r2SCAN+rVV10 gives a-B80Si11N9 (1.850 g/cc) (remark: a learned potential made the glass) a harmonic vibrational heat capacity per unit mass at 100 K of 0.234 kJ/(kg K), a harmonic vibrational heat capacity per unit mass at 150 K of 0.461 kJ/(kg K), a harmonic vibrational heat capacity per unit mass at 200 K of 0.686 kJ/(kg K), a harmonic vibrational heat capacity per unit mass at 250 K of 0.886 kJ/(kg K), a harmonic vibrational heat capacity per unit mass at 300 K of 1.05 kJ/(kg K) and a harmonic vibrational heat capacity per unit mass at 400 K of 1.31 kJ/(kg K).
r2SCAN+rVV10 gives a-Si50N39H11 (2.552 g/cc) (remark: a learned potential made the glass) a harmonic vibrational heat capacity per unit mass at 100 K of 0.204 kJ/(kg K), a harmonic vibrational heat capacity per unit mass at 150 K of 0.367 kJ/(kg K), a harmonic vibrational heat capacity per unit mass at 200 K of 0.513 kJ/(kg K), a harmonic vibrational heat capacity per unit mass at 250 K of 0.638 kJ/(kg K), a harmonic vibrational heat capacity per unit mass at 300 K of 0.740 kJ/(kg K) and a harmonic vibrational heat capacity per unit mass at 400 K of 0.889 kJ/(kg K).
r2SCAN+rVV10 gives a-Ge20Si16Sb7Se57 (at.%) (remark: a learned potential made the glass) a harmonic vibrational heat capacity per unit mass at 500 K of 0.334 kJ/(kg K) and a harmonic vibrational heat capacity per unit mass at 600 K of 0.337 kJ/(kg K).
r2SCAN+rVV10 predicts that a-(Bi2O3)0.318(La2O3)0.233(WO3)0.295(TeO2)0.155 (remark: a learned potential made the glass) has a harmonic vibrational heat capacity per unit mass at 100 K of 0.149 kJ/(kg K), a harmonic vibrational heat capacity per unit mass at 150 K of 0.199 kJ/(kg K), a harmonic vibrational heat capacity per unit mass at 200 K of 0.235 kJ/(kg K), a harmonic vibrational heat capacity per unit mass at 250 K of 0.260 kJ/(kg K), a harmonic vibrational heat capacity per unit mass at 300 K of 0.278 kJ/(kg K) and a harmonic vibrational heat capacity per unit mass at 400 K of 0.302 kJ/(kg K).